DFT results

ScMgSi [P-62m]
functional: r2SCAN
density: 2.81 g/cm³
energy above competing phases: 113 meV/atom
cohesive energy: 3.94 eV/atom
states at Fermi level: 0.47 per eV per atom

LiGeI3 [R3c]
functional: r2SCAN+rVV10
density: 4.74 g/cm³
energy above competing phases: 36 meV/atom
cohesive energy: 2.70 eV/atom

KSrSbF6 [P3]
functional: r2SCAN
volume: 15.2 Å³ per atom

Ca2ThS3 [P63/mmc]
functional: r2SCAN+rVV10
density: 4.92 g/cm³
cohesive energy: 5.63 eV/atom
states at Fermi level: 0.048 per eV per atom

CsCl-type IrGa
functional: PBEsol
density: 15.81 g/cm³
mean distance to the nearest neighbour: 2.614 Å
lattice constant a: 3.019 Å
mean distance from the Ga site to its 8 nearest neighbours: 2.614 Å
experiment: a = 3.004 Å (CsCl type)

copper aluminum selenide [Pna21]
functional: r2SCAN
density: 4.77 g/cm³
energy above competing phases: 7 meV/atom
cohesive energy: 3.88 eV/atom
experiment: CuAlSe2 (chalcopyrite, I-42d): density 4.7 g/cm³

CoFeO3 [Pna21]
functional: r2SCAN
density: 5.42 g/cm³
energy above competing phases: 106 meV/atom
cohesive energy: 4.98 eV/atom

Li4NiFe3O8 [C2]
functional: r2SCAN
formation energy: -1.80 eV per atom